Calculated properties

ZrTiAuN [No. 63] | r2SCAN | elastic shear modulus: 79.1 GPa | tensile modulus: 208 GPa | transverse contraction ratio: 0.31 | theoretical density: 9.94 g/cm3 | bulk modulus B: 185 GPa | universal anisotropic index: 0.90